Calculated properties

Q: What does r²SCAN+rVV10 give for La4IrTe3 (P2/c)?
A: The ħω_p is 1.18 eV, the RMS Fermi velocity is 1.76 ×10⁵ m/s, the ρλ is 67.7 ×10⁻¹⁶ Ω m², the ω_p,min is 1.03 eV, the maximum plasma frequency is 1.26 eV and the ρ × λ (best axis) is 58.9 ×10⁻¹⁶ Ω m².

Q: What does PBEsol give for rhombohedral Sn3Ti2C5 (R3m)?
A: The softest optical mode frequency at q = 0 (negative if unstable) is 65.97 cm^-1, the mean clamped-ion dielectric constant is 12.71, the lattice thermal conductivity (κ_xx + κ_yy + κ_zz)/3 at 300 K is 52.63 W/(m·K), the κ_ph(300 K) perpendicular to the c axis is 69.20 W/(m·K), the isotopically pure lattice thermal conductivity κ_pure at 300 K, averaged over x, y and z is 65.22 W/(m·K) and the long-wavelength index of refraction (isotropic average) is 3.565.

Q: What does r²SCAN+U+rVV10 give for Rb3CaMn2Br9 (P-3m1)?
A: The magnitude of e²qQ/h at the Mn site is 0.684 MHz and the max. NQR freq. (Mn) is 0.205 MHz.

Q: What does HSE06 give for C10H8BrNO3 (P21)?
A: The calculated smallest direct gap is 3.87 eV and the bandgap calculated with spin–orbit coupling (SOC) is 3.77 eV.

Task: estimate the r²SCAN+rVV10 result for monoclinic HfPbNa2Cl8 (P2/m).
Answer: formation energy per atom -1.95 eV atom⁻¹

Task: estimate the r2SCAN result for Zr2BS (R-3m).
Answer: σ_abs/V for a small spherical nanoparticle in water at λ = 400–700 nm 14 μm²/μm³ and σ_abs/V for a small spherical nanoparticle in water at λ = 700–1350 nm 8.6 μm²/μm³

Task: estimate the r2SCAN result for monoclinic PuRb3F6 (P21/c).
Answer: calculated band gap E_g 1.40 eV

Q: What does r²SCAN+rVV10 shifted to the HSE06 gap give for monoclinic MgN2H6I2 (C2/m)?
A: The refractive index n (λ → ∞) is 1.81, the ion-clamped dielectric constant is 3.29, the n(589 nm) is 1.85, the Δn (long-wavelength limit) is 0.072, the 589 nm birefringence is 0.078 and the Abbe coefficient is 30.

Q: What does r2SCAN give for ErCrO4(OH) (P21/c)?
A: The valence-band hole effective mass at an angle of 9° to the reciprocal axis c* is 2.8 mₑ, the m*_h,b is 3.9 mₑ and the m_h* (9° from a) is 14 mₑ.

Q: What does HSE06 give for a tetragonal Sc2Ba2Sb2P(100) slab (I4/mmm) (4.9 Å film)?
A: The density of states within about 0.2 eV of the Fermi energy is 0.757 states/eV per atom.

Task: estimate the r²SCAN+rVV10 result for monoclinic Bi2Pt2Ba (P21/m).
Answer: σ_abs/V for a small spherical nanoparticle in water at λ = 400–700 nm 20 μm²/μm³ and σ_abs/V for a small spherical nanoparticle in water at λ = 700–1350 nm 7.4 μm²/μm³

Task: estimate the r2SCAN result for the (110) surface of Sc4O5 (I4/m) (ending in half a plane of O over Sc and O).
Answer: surface relaxation Δz of the outer O atoms (relative to the slab center, outward positive) -0.19 Å

Task: estimate the r²SCAN+rVV10 result for I-42d CdSnAs2(110) on Pm-3m BaSnO3(100), fit 4.
Answer: work of separation 1.04 J/m², shortest nearest-neighbor distance across the interface 2.12 Å and dipole-induced potential shift at the interface 0.654 eV

Task: estimate the HSE06 + SOC result for valence-band holes in tetragonal In3AgP2Se2 (P-4m2).
Answer: S at carrier concentration 1e+18 cm⁻³ and T = 300 K 498 uV/K, S at carrier concentration 1e+19 cm⁻³ and T = 300 K 312 uV/K, S at carrier concentration 1e+20 cm⁻³ and T = 300 K 159 uV/K and S at carrier concentration 1e+21 cm⁻³ and T = 300 K 60 uV/K

Task: estimate the PBE0 result for triclinic Ba3Si6O7C2N8 (P1).
Answer: calculated smallest direct gap 6.44 eV, bandgap calculated with spin–orbit coupling (SOC) 6.35 eV, density ρ 3.57 g/cm3 and energy relative to the most stable decomposition products 28 meV/atom

Task: estimate the r²SCAN+rVV10 result for monoclinic C13H23ClO (P21).
Answer: minimum hydrogen–oxygen bond distance d_min 0.97 Å, minimum carbon–hydrogen bond distance d_min 1.09 Å, minimum carbon–oxygen bond distance d_min 1.43 Å, nearest-neighbour C–C distance 1.51 Å and minimum carbon–chlorine bond distance d_min 1.85 Å

Task: estimate the GW (G0W0 from r²SCAN) result for hexagonal AlN (P63mc).
Answer: calculated band gap E_g 3.46 eV
As measured, AlN (phase not stated) has a band gap of 6.28 eV (5 K, direct, optical absorption).

Task: estimate the r2SCAN result for cubic ZrB12 (Fm-3m).
Answer: real part of the dielectric function at 633 nm -0.28 and imaginary dielectric function ε_2(633 nm) 3.2

Q: What does r2SCAN give for Mn3Ir4Al (Pmmm)?
A: The single-crystal elastic constant C11 is 349 GPa, the single-crystal elastic constant C12 is 183 GPa, the single-crystal elastic constant C13 is 181 GPa, the single-crystal elastic constant C22 is 410 GPa, the single-crystal elastic constant C23 is 111 GPa and the single-crystal elastic constant C33 is 404 GPa.

Q: What does r²SCAN+U give for tetragonal MoNiSr2O6 (I4/m)?
A: The magnitude of e²qQ/h at the Ni site is 2.37 MHz, the max. NQR freq. (Ni) is 1.19 MHz, the principal EFG component V_zz at the Mo site is 1.26 ×10²¹ V/m², the asymmetry parameter of the electric field gradient at Mo is 0.11, the magnitude of e²qQ/h at the Mo site is 0.670 MHz and the max. NQR freq. (Mo) is 0.201 MHz.

Q: What does r²SCAN with HSE06 band edges give for F replacing S in orthorhombic NbCuS3 (Pnma) (site 4c at 0.42 0.25 0.67, in the growth that favours it most) (remark: further charges may be stable)?
A: The defect formation enthalpy with the Fermi energy at midgap is 0.91 eV.

Q: What does r2SCAN give for tetragonal SnTi2Mg (P4/mmm)?
A: The lightness (L*) is 76, the CIELAB a* (+ red, − green) is 2, the yellowness (b*) is 3 and the C*_ab is 4.

Task: estimate the r²SCAN+U result for BaFeOsO6 (P312).
Answer: minimum osmium–oxygen bond distance d_min 1.88 Å, minimum iron–oxygen bond distance d_min 2.00 Å and minimum barium–oxygen bond distance d_min 2.71 Å

Q: What does r²SCAN0 give for LiLaNBr (R3m)?
A: The calculated band gap E_g is 4.15 eV.